tetragonal Cs$_{5}$AuO$_{2}$Se in P4/mmm, on the lattice of Cs5AuO2Te | DFT-HSE06 | ⟨d$_{NN}$⟩: 2.772 Å | average distance from the Se site to its 12 nearest neighbors: 4.032 Å
tetragonal PdFeCl$_{4}$ in I$\bar{4}$, spins 90° spiral | DFT-PBEsol | ⟨d$_{NN}$⟩: 2.238 Å
cubic PbSrBiSbO$_{6}$ in F$\bar{4}$3m, on the lattice of BaSrBiSbO6 | DFT-HSE06 | ⟨d$_{NN}$⟩: 2.218 Å | average distance from the Pb site to its 12 nearest neighbors: 3.015 Å
tetragonal Nb$_{8}$Co(100) surface in I4/mmm, 9.6 Å film | DFT-PBEsol | ⟨d$_{NN}$⟩: 2.655 Å | geometric slab thickness excluding atomic radii: 7.825 Å | minimum interatomic distance: 2.477 Å
trigonal PtCu$_{2}$(10$\bar{1}$0) surface in P$\bar{3}$m1, 6.9 Å film | DFT-r2SCAN | ⟨d$_{NN}$⟩: 2.510 Å | geometric slab thickness excluding atomic radii: 6.161 Å | minimum interatomic distance: 2.448 Å
NbMnCoGa, (110) slab, about 10 Å thick, with Rh for the outermost Co | DFT-PBEsol | ⟨d$_{NN}$⟩: 2.522 Å | thickness between the outermost atoms: 8.772 Å | minimum distance d$_{min}$ from a substitution site to any atom in the rest of the slab: 2.545 Å
Zr4P2Se3S in Pm, -2.25% uniaxial strain along [100], other dimensions held | r²SCAN+D3(BJ) | ⟨d$_{NN}$⟩: 2.609 Å | minimum first-shell distance around P: 2.603 Å | longest P–neighbour distance in the first coordination sphere: 2.639 Å
δ′-dititanium nitride, +2% biaxial strain in the (001) plane, other dimensions held | DFT-r2SCAN | ⟨d$_{NN}$⟩: 2.043 Å | minimum first-shell distance around N: 2.043 Å | longest N–neighbour distance in the first coordination sphere: 2.113 Å
trigonal Mg$_{2}$Zn$_{4}$SeTe$_{5}$ in P3m1, on the lattice of Cd2Zn4SeTe5 | DFT-r2SCAN | ⟨d$_{NN}$⟩: 2.646 Å | average distance from the Mg site to its 4 nearest neighbors: 2.763 Å
tetragonal Ra$_{2}$AuInO$_{4}$ in P4/mmm, +1.5% biaxial strain in the (110) plane, other dimensions held | DFT-HSE06 | ⟨d$_{NN}$⟩: 2.277 Å | minimum first-shell distance around In: 2.124 Å | longest In–neighbour distance in the first coordination sphere: 2.332 Å
trigonal Ti$_{3}$Fe$_{3}$CN$_{5}$ in P3m1, on the lattice of Ti3Al3CN5 | DFT-r2SCAN | ⟨d$_{NN}$⟩: 2.035 Å | average distance from the Fe site to its 6 nearest neighbors: 2.071 Å
monoclinic Ca$_{2}$HfVN$_{4}$ in P2/m, on the lattice of Ca2HfTaN4 | DFT-r2SCAN | ⟨d$_{NN}$⟩: 2.239 Å | average distance from the V site to its 6 nearest neighbors: 2.157 Å
monoclinic Ag$_{3}$Bi$_{2}$ in C2/m, on the lattice of Ag3In2 | DFT-r2SCAN | ⟨d$_{NN}$⟩: 2.754 Å | average distance from the Bi site to its 13 nearest neighbors: 3.185 Å
LiCaGaN2 in P21/c, (010) surface, 10.3 Å film | DFT-HSE06 | ⟨d$_{NN}$⟩: 2.038 Å | geometric slab thickness excluding atomic radii: 8.833 Å | minimum interatomic distance: 1.823 Å
3R-WS2 in R3m, +1.5% shear strain between [1-100] and [11-20] | r²SCAN+D3(BJ) | ⟨d$_{NN}$⟩: 2.399 Å | minimum first-shell distance around W: 2.399 Å | longest W–neighbour distance in the first coordination sphere: 2.411 Å
orthorhombic RuIr$_{4}$Si$_{5}$ in Cmmm, on the lattice of RuCo4Si5 | DFT-PBEsol | ⟨d$_{NN}$⟩: 2.399 Å | average distance from the Ir site to its 14 nearest neighbors: 2.583 Å